DFT results

When a (001)-oriented Ba2NbN3 surface (No. 15) (terminated by N over Ba) is calculated with r2SCAN, the displacement of surface nitrogen atoms away from the middle of the slab is -0.17 Å.
When Ca2LaNi (No. 38) is calculated with r2SCAN, the ΔEf is -0.07 eV/atom.
When Zn4ZrTiO8 (No. 12) is calculated with r2SCAN, the single-crystal elastic constant C44 is 48.0 GPa, the single-crystal elastic constant C55 is 72.4 GPa, the single-crystal elastic constant C66 is 63.3 GPa, the single-crystal elastic constant C15 is -34.6 GPa, the single-crystal elastic constant C25 is 18.2 GPa and the single-crystal elastic constant C35 is -31.7 GPa.
When ScNb3C4 (No. 65) is calculated with r2SCAN, the atomic volume is 11.4 Å3/atom.
When Ca2AlGeP (No. 11) (at 300 K) is calculated with r2SCAN, the phonon frequency below which 50% of the heat is carried for a grain size of 100 nm is 78 1/cm and the phonon frequency below which 90% of the heat is carried for a grain size of 100 nm is 191 1/cm.
When V2(PO4)3 (No. 2) is calculated with r2SCAN+U, the single-crystal elastic constant C44 is 53.4 GPa, the single-crystal elastic constant C55 is 46.6 GPa, the single-crystal elastic constant C66 is 61.6 GPa, the single-crystal elastic constant C14 is -15.8 GPa, the single-crystal elastic constant C15 is 10.4 GPa and the single-crystal elastic constant C16 is 4.2 GPa.
We ran r2SCAN with HSE06 band edges on an O-site vacancy in Y2Hf2O5Se2 (No. 139) (site 8g at 0 0.5 0.1, in the growth that favours it most) (remark: further charges may be stable) and found that its midgap formation energy is 1.09 eV.
When InSbTe4 (C2/m) is calculated with PBEsol, the lattice parameter a is 13.39 Å, the lattice constant b is 4.327 Å, the c is 7.503 Å, the calculated density is 6.887 g/cm3, the ⟨dNN⟩ is 3.012 Å and the β angle of the conventional unit cell is 124.1 °.
We ran HSE06 on LuCoF5 (C2/c) and found that its mean Lu-site bond distance (CN = 7) is 2.219 Å.
We ran r2SCAN on Ga2AlP3 (Cmc21) and found that its atomic volume is 20.4 Å3/atom.
When negative charge carriers (e⁻) in Y2Ti4O11 (No. 15) is calculated with r2SCAN + SOC (remark: The electrons are so heavy that they may hop rather than move in bands, which the calculation assumes), the Seebeck coefficient at 900 K and a carrier concentration of 1e+18 cm⁻³ is -838 uV/K, the Seebeck coefficient at 900 K and a carrier concentration of 1e+19 cm⁻³ is -639 uV/K, the Seebeck coefficient at 900 K and a carrier concentration of 1e+20 cm⁻³ is -441 uV/K and the Seebeck coefficient at 900 K and a carrier concentration of 1e+21 cm⁻³ is -242 uV/K.
When La8AsSe3S4 (No. 166) is calculated with r2SCAN+rVV10 (remark: metallic, and in good metals electrons carry most of the heat), the Wiedemann–Franz estimate of the electron thermal conductivity in r2SCAN at room temperature is 20 W m⁻¹ K⁻¹, the B/G ratio is 1.90, the longitudinal sound velocity is 4.77 km s⁻¹, the transverse acoustic velocity is 2.65 km s⁻¹, the mean sound speed is 2.95 km s⁻¹, the Debye characteristic temperature is 294 K and the glass limit of κ_lat is 0.63 W m⁻¹ K⁻¹.
We ran r2SCAN-L on CuAl7 (P4/mmm) (remark: doubtful) and found that its average DOS within approximately ±0.2 eV of the Fermi level is 0.354 states/eV per atom.
When Mn2RhAuN (No. 123) is calculated with r2SCAN, the reflectance at 450 nm is 51 %, the reflectance at 550 nm is 52 %, the reflectance at 633 nm is 50 % and the reflectance at 650 nm is 51 %.
We ran HISS+SOC on the (100) surface of CdHg2S3 (I-4m2) (6.2 Å film) and found that its E_vac − E_CBM is 4.15 eV.
When CaLaPuN3 (No. 11) is calculated with r2SCAN, the conduction-band effective mass is 1.10 m_e.
We ran r2SCAN+rVV10 on Hg(NH2)Cl (No. 51) (remark: without LO-TO splitting) and found that its maximum zone-center phonon frequency (no LO-TO splitting) is 3356 1/cm.
We ran r2SCAN+U+rVV10 on Tl2Mn3F8 (C2/m) (remark: the magnetic order is undecided) and found that its highest magnetic moment on any atom is 4.24 μ_B, its saturation magnetic polarisation Js is 0.78 T and its energy by which FM order is favored over the best competing order is 0.0 meV per magnetic atom.
When MgSe2 (No. 12) is calculated with r2SCAN+rVV10, the per-atom electron population of the occupied Se(4p) states is 4.7 and the DOS-weighted average of E − E_VBM over occupied Se 4p states is -3.05 eV.
When HfIn4C4 (No. 164) is calculated with PBEsol, the modulus of rigidity is 65 GPa and the tensile modulus is 167 GPa.
When the (010) surface of Ba10Cu5O17 (P-1) (ending in half a plane of Cu over O, Ba and O) is calculated with r2SCAN, the local moment on the copper atoms nearest the surface is 0.36 μ_B.
We ran r2SCAN+rVV10 on C9H9Br3N2O3 (No. 2) and found that its single-crystal elastic constant C44 is 9.0 GPa, its single-crystal elastic constant C55 is 9.3 GPa, its single-crystal elastic constant C66 is 13.6 GPa, its single-crystal elastic constant C14 is 2.3 GPa, its single-crystal elastic constant C15 is -10.2 GPa and its single-crystal elastic constant C16 is 7.1 GPa.
When a Mo-on-Al antisite defect in orthorhombic Al2Mo3O12 is calculated with r2SCAN with HSE06 band edges, the zero-phonon line for hole capture in charge state 0 is 2.92 eV, the relaxation energy E_rel (hole capture, initial charge 0) is 0.53 eV, the mean energy of the phonons coupled to hole capture by a centre of charge 0 is 103 meV, the S (Huang–Rhys, lower bound) for h⁺ capture at q = 0 is 5.2 and the vertical emission energy for radiative hole capture by the 0 state is 2.39 eV.
When Rb2ReI2Br4 (No. 87) is calculated with r2SCAN+rVV10, the Vzz at the Br nucleus is 31.7 ×10²¹ V/m², the η of the EFG at Br is 0.04, the Br quadrupolar coupling constant CQ (absolute value) is 237 MHz and the highest zero-field quadrupole resonance frequency of the Br nuclei is 118 MHz.
We ran r2SCAN+rVV10 on the (211) surface of Cs2CdSe3 (Cc) and found that its specific surface energy is 0.30 J m⁻².
When Mo2AuC (No. 194) is calculated with r2SCAN+SOC, the average DOS within approximately ±0.2 eV of the Fermi level is 0.601 states/eV per atom.
When Tl23Ga(P2O7)6 (P31m) is calculated with r2SCAN, the atomic volume is 16.7 Å3/atom.
We ran r2SCAN+rVV10 on a (11-20)-oriented MgLaPdAg surface (No. 160) (7.0 Å film) and found that its WF is 3.51 eV.
When Fe5AgSe2 (No. 38) is calculated with r2SCAN+rVV10, the ΔEf is 0.00 eV/atom.
When Na2PbGeS4 (I-42m) is calculated with HSE06, the calculated band gap is 3.15 eV.
When Ni2Rh (No. 15) is calculated with r2SCAN, the Fermi-level density of states is 0.86 per eV per atom.
We ran HSE06 on a N interstitial defect in non-crystalline Sc40O60 (mean over sites) (remark: this method failed its lab check; a learned potential made the glass) and found that its effective Hubbard U in charge state 0 is 0.14 eV, its effective Hubbard U in charge state -1 is 0.68 eV and its effective Hubbard U in charge state -2 is -0.68 eV.